## LiYCu<sub>4</sub>Te<sub>4</sub> in P2/m
r²SCAN+rVV10 results
mass density: 6.50 g/cm3
energy relative to competing phases: 71 meV atom⁻¹
cohesive energy E<sub>c</sub>: 3.83 eV per atom

## ZrCoGa in P-62m
DFT (r2SCAN) results
mass density: 7.86 g/cm3
cohesive energy E<sub>c</sub>: 4.94 eV per atom
total density of states (TDOS) at E<sub>F</sub>: 0.597 per eV per atom

## W<sub>2</sub>Ni<sub>3</sub>B in P6<sub>3</sub>/mmc, no spin
DFT (r2SCAN) results
mass density: 13.78 g/cm3
cohesive energy E<sub>c</sub>: 6.03 eV per atom
total density of states (TDOS) at E<sub>F</sub>: 0.98 per eV per atom

## AlGeTe<sub>3</sub> in P-31m
r²SCAN+D4 results
mass density: 5.32 g/cm3
energy relative to competing phases: -1 meV atom⁻¹

## UCuSi in P6<sub>3</sub>/mmc
DFT (r2SCAN) results
mass density: 9.57 g/cm3
energy relative to competing phases: 13 meV atom⁻¹
cohesive energy E<sub>c</sub>: 5.02 eV per atom
total density of states (TDOS) at E<sub>F</sub>: 1.02 per eV per atom

## CaThH6 in R-3m
DFT (r2SCAN) results
mass density: 5.85 g/cm3
energy relative to competing phases: 11 meV atom⁻¹
cohesive energy E<sub>c</sub>: 3.35 eV per atom
total density of states (TDOS) at E<sub>F</sub>: 0.03 per eV per atom

## CsLaTe<sub>2</sub> in R-3m
r²SCAN+rVV10 results
mass density: 5.10 g/cm3
energy relative to competing phases: -110 meV atom⁻¹
cohesive energy E<sub>c</sub>: 4.26 eV per atom

## Rh3Sn4 in I41/a
DFT (r2SCAN) results
mass density: 9.44 g/cm3
energy relative to competing phases: 43 meV atom⁻¹
cohesive energy E<sub>c</sub>: 4.61 eV per atom
total density of states (TDOS) at E<sub>F</sub>: 0.54 per eV per atom